Simulation summary

When Ca4La (R-3m) is calculated with r2SCAN, the unit-cell volume (hexagonal axes, 15 atoms) is 633.1 Å³. When cubic Laves phase ScIr2 is calculated with rev-vdW-DF2, the unit cell volume is 399.8 Å³ and the number of atoms in the cell is 24. When trigonal HfZrCN (P3m1) is calculated with LDA, the unit cell volume is 47.36 Å³ and the number of atoms in the cell is 4. When Sn2Se (P63/mmc) is calculated with HSE06, the conventional cell volume (Z = 2) is 157.3 Å³ and the volume per atom is 26.22 Å³.